Computed values

Crystal & Space group & Theory & Result \\
\hline
SnTi$_{2}$Ba$_{3}$O$_{9}$ & No. 65 & rigid-ion Morse (force field) & cell volume (Z = 2) 396.6 Å³; volume per atom 13.22 Å³ \\
Sr2SiO4 & Fddd & PET-MAD-S 1.6 (machine-learned potential) & cell volume 845.7 Å³; number of formula units Z 8 \\
Al$_{3}$InN$_{3}$Sb & No. 6 & LDA & cell volume 120.1 Å³; number of formula units Z 1; volume per atom 15.01 Å³ \\
In$_{2}$RhY & No. 63 & LDA & cell volume (Z = 4) 328.1 Å³ \\